We ran DFT-HSE06 on SrAu4Sn (space group F-43m) and found that its calculated E_gap is 0.00 eV.

When TiV2O6 (space group Cm) is calculated with DFT-HSE06, the calculated E_gap is 2.53 eV.